First-principles data

optB86b-vdW run on hexagonal Ba4Ge3S9Cl2 in P6_3 finished: cell parameter a = 9.773 Å, cell parameter along the c axis = 12.029 Å [lab value: a = 9.82, c = 12.054 Å (hexagonal)]